DFT-r2SCAN run on SrLaAgGe (#216) finished: unit cell volume (16 atoms) = 442.2 Å³
DFT-r2SCAN run on InGaSTe2 (Cc) finished: unit cell volume (Z = 4) = 638.9 Å³, volume per atom = 31.94 Å³
r²SCAN+rVV10 run on RbNa2HoI6 (C2) finished: unit cell volume (Z = 2) = 883.0 Å³, volume per atom = 44.15 Å³
GFN1-xTB (tight binding) run on BAl3As4 (#6) finished: unit cell volume (8 atoms) = 154.4 Å³